DFT results

Within r2SCAN+U, Ba3CdCo2O6 in C2 is found to have a volume of the unit cell of 851.0 Å³, a number of atoms in the cell of 48 and a volume per atom of 17.73 Å³. LiNa3O2 in Ibam was studied in MACE-MPA-0 (machine-learned potential), where its volume of the unit cell equals 371.3 Å³ and its number of formula units Z equals 4. SnCl3Br in Pmn2_1 was studied in r2SCAN+D3(BJ), where its volume of the unit cell equals 325.7 Å³ and its number of atoms in the cell equals 10. Within r²SCAN, Ca2RhAl in R3m is found to have a volume of the unit cell (hexagonal axes, Z = 3) of 346.6 Å³.